First-principles data

Ni2Ir2Pt [C2/m] was studied in r²SCAN, where its unit-cell volume equals 130.6 Å³ and its number of formula units Z equals 2. Within Stillinger-Weber (force field), Cd3HgTe6Zn2 [P3m1, no. 156] is found to have a unit cell volume of 382.8 Å³ and a number of atoms in the cell of 12. Au2MgPd3 [Cmmm, no. 65] was studied in EAM (force field) (remark: doubtful: it relaxed to a cell whose proportions differ from the given one's by over 8%), where its unit cell volume equals 394.4 Å³ and its number of formula units Z equals 4. BaO6Sr5 [C2/m, no. 12] was studied in rigid-ion Morse (force field), where its unit cell volume (24 atoms) equals 423.2 Å³ and its volume per atom equals 17.63 Å³. Within r²SCAN, β-AlGaO3 is found to have a unit cell volume of 196.8 Å³ and a number of atoms in the cell of 20. Ge3SnC6 [R3m] was studied in vdW-DF2, where its unit cell volume (hexagonal axes) equals 394.3 Å³, its number of formula units Z equals 3 and its volume per atom equals 13.14 Å³. HfO8Si2Ti [I-4m2, no. 119] was studied in MACE-MPA-0 (machine-learned potential), where its volume of the unit cell equals 252.4 Å³ and its number of formula units Z equals 2. Within GGA-PBE, CrHfN2 [P-6m2, no. 187] is found to have a unit cell volume of 40.45 Å³ and a number of atoms in the cell of 4.